Calculated properties

Hf4Ir7Si6 in Im-3m was studied in PBE, where its net spin moment equals 0.00 μ_B/atom.
Ti3N2H in R3m was studied in r²SCAN, where its net spin moment equals 0.00 μ_B/atom.
Within optB86b-vdW, Cs2Po in Pnma is found to have a net spin moment of 0.00 μ_B/atom.
Ba2Ti3V2O9 in P4/mmm was studied in PBE, where its net spin moment equals 0.00 μ_B/atom.
Within PBE, caesium tetrachlorogallate in I41/a is found to have a net spin moment of 0.00 μ_B/atom.
K3BAs2 in C2/c was studied in PBE, where its net spin moment equals 0.00 μ_B/atom.
Within r²SCAN, Ca4Ni3Ge12 in P4mm is found to have a net spin moment of 0.00 μ_B/atom.
Within r²SCAN+rVV10, CuSiBS4 in I-4 is found to have a net spin moment of 0.00 μ_B/atom.
Within r²SCAN, Rb3InTeI4 in R3m is found to have a net spin moment of 0.00 μ_B/atom.
Within r²SCAN, TiTaMo2 in Fm-3m is found to have a net spin moment of 0.00 μ_B/atom.
Within r²SCAN+rVV10, CaScSbTe in P4/mmm is found to have a net spin moment of 0.00 μ_B/atom.
Be5Cl6F4 in I-4 was studied in r²SCAN, where its net spin moment equals 0.00 μ_B/atom.